Compound, Symmetry, Method, B_RPA [GPa]
HfTiC2, I41/amd, the RPA on the bulk modulus (on r²SCAN's orbitals), 248
CdZnSe2, "P-4m2, tetragonal", the RPA on the bulk modulus (on r²SCAN's orbitals), 61